Simulation summary

formula & symmetry & case & method & defect's donor level, below the conduction-band bottom [eV] & defect's deepest level, from the nearer band edge [eV] \\
\hline
La$_3$Ga$_5$O$_{12}$ & Ia$\bar{3}$d & $\mathrm{Cr_{Ga}}$ & r2SCAN, against HSE06's band edges & 3.00 & 1.77 \\